Computed values

According to HSE06 + spin-orbit coupling, free holes in orthorhombic Sr2MgWN4 (space group Pmmn, no. 59) has a max. power factor/τ (T = 300 K) of 18 ×10¹⁰ W/(m K² s), a max. power factor/τ (T = 600 K) of 41 ×10¹⁰ W/(m K² s) and a max. power factor/τ (T = 900 K) of 53 ×10¹⁰ W/(m K² s).

At the r²SCAN + spin-orbit coupling level, electrons in RhAs2 (space group P21/c) (remark: The undoped crystal's own electrons and holes change the coefficient by 10 μV/K or more up to 10¹⁹ per cm³ at 600 K and up to 10²⁰ at 900 K, and the second set's often at heavier doping and lower temperature too. Those values, of which some even have their sign reversed, hang on the gap, and on giving electrons and holes the same relaxation time. r2SCAN usually makes a gap too narrow. HSE06 gives these bands a gap of 0.68 eV) shows a max. power factor/τ (T = 300 K) of 41 ×10¹⁰ W/(m K² s), a max. power factor/τ (T = 600 K) of 87 ×10¹⁰ W/(m K² s) and a max. power factor/τ (T = 900 K) of 110 ×10¹⁰ W/(m K² s).

At the HSE06 + spin-orbit coupling level, n-type carriers in sudovikovite (platinum diselenide) shows a maximum S²σ/τ at 300 K for abs(S) ≥ 100 μV/K of 28 ×10¹⁰ W/(m K² s).

At the r²SCAN + spin-orbit coupling level, n-type carriers in triclinic triarsenic acid (H5As3O10) (space group P-1, no. 2) shows a max. power factor/τ (T = 300 K) of 3.0 ×10¹⁰ W/(m K² s), a max. power factor/τ (T = 600 K) of 8.2 ×10¹⁰ W/(m K² s) and a max. power factor/τ (T = 900 K) of 14 ×10¹⁰ W/(m K² s).